{"formula": "Ca5 Ga2 Sb6", "sg": "Pbam", "xc": "DFT (r2SCAN)", "unit cell volume (26 atoms) [Å³]": 760.2}
{"formula": "LiY15In15AsO48", "sg": "P1", "xc": "hybrid DFT (HSE06)", "unit cell volume [Å³]": 1015, "number of atoms in the cell": 80}
{"formula": "Cl1 In1 S4 Sb2", "sg": "C2/m", "xc": "rVV10", "unit cell volume [Å³]": 804.2, "number of formula units Z": 4}
{"formula": "Ir2Rh2Cu", "sg": "Cm", "xc": "r²SCAN+D3(BJ)", "unit cell volume (Z = 2) [Å³]": 133.7}